Simulation summary

r²SCAN run on Y3VB7 in #63 finished: shear modulus = 148 GPa, Young's modulus = 343 GPa, lateral contraction ratio ν = 0.16, ρ_calc = 5.06 g/cm3, B = 166 GPa, universal anisotropy index A^U = 0.08
r²SCAN run on Li2AmF6 in #162 finished: in-plane (ab) hole effective mass = 14 m_0, c-axis hole mass m_h,c = 5.4 m_0
r2SCAN and r2SCAN+rVV10 run on AgMg2AlSe4 in I-42m (remark: signs depend on the cell's orientation) finished: ionic contribution to the Pockels coefficient r63 = 0.22 pm/V, ionic contribution to the Pockels coefficient r41 = 0.10 pm/V
r²SCAN run on ScZr2Ir3 in P-3m1 finished: N(E_F) with SOC = 0.84 per eV per atom, cohesive energy E_c including the spin-orbit interaction = 6.65 eV per atom